{"formula": "Be3Zn2MgAs3H3", "sg": "R3", "xc": "HSE06", "volume of the unit cell (hexagonal axes, 36 atoms) [Å³]": 472.0, "volume per atom [Å³]": 13.11}